{"compound": "orthorhombic Y₂CrS₄", "space_group": "Pca2₁", "method": "r2SCAN meta-GGA", "electron effective mass [mₑ]": 0.68}